TiVMn2S8 [P-1], P-1 order with 67% unlike pairs by rVV10 → net moment 0.56 μB per atom
Na2O2 [P-62m] by DFT-r2SCAN → net moment 0.00 μB per atom
NiCo3S4 [Pmn21] by r2SCAN+rVV10 (remark: the magnetic order is undecided) → net moment 0.12 μB per atom
Sc2Cu2Ga [Immm] by DFT-r2SCAN → net moment 0.12 μB per atom